First-principles data

[DFT-HSE06] NiCu2Tl3F9 (space group #164): maximum magnitude of the atomic-sphere moment μ(Ni) = 1.76 Bohr magnetons, maximum magnitude of the atomic-sphere moment μ(Cu) = 0.85 Bohr magnetons
[DFT-HSE06] LiTlCoF6 (space group P42nm): maximum magnitude of the atomic-sphere moment μ(Co) = 2.66 Bohr magnetons
[DFT-HSE06] CuFeCrO4 (space group P4122): maximum magnitude of the atomic-sphere moment μ(Fe) = 3.78 Bohr magnetons, maximum magnitude of the atomic-sphere moment μ(Cr) = 2.37 Bohr magnetons, maximum magnitude of the atomic-sphere moment μ(Cu) = 0.73 Bohr magnetons, maximum magnitude of the atomic-sphere moment μ(O) = 0.10 Bohr magnetons
[DFT-HSE06] TlCeCu2F8 (space group I422): maximum magnitude of the atomic-sphere moment μ(Ce) = 0.93 Bohr magnetons, maximum magnitude of the atomic-sphere moment μ(Cu) = 0.81 Bohr magnetons
[DFT-HSE06] Pt2BaO6 (space group #162): maximum magnitude of the atomic-sphere moment μ(Pt) = 0.32 Bohr magnetons, maximum magnitude of the atomic-sphere moment μ(O) = 0.18 Bohr magnetons
[DFT-HSE06] KV2O7Se (space group #62): maximum magnitude of the atomic-sphere moment μ(V) = 0.70 Bohr magnetons, maximum magnitude of the atomic-sphere moment μ(O) = 0.10 Bohr magnetons
[DFT-HSE06] PdCuP2O7 (space group #5): maximum magnitude of the atomic-sphere moment μ(Cu) = 0.80 Bohr magnetons
[DFT-HSE06] IrNiCs2O6 (space group #164): maximum magnitude of the atomic-sphere moment μ(Ir) = 1.17 Bohr magnetons, maximum magnitude of the atomic-sphere moment μ(O) = 0.24 Bohr magnetons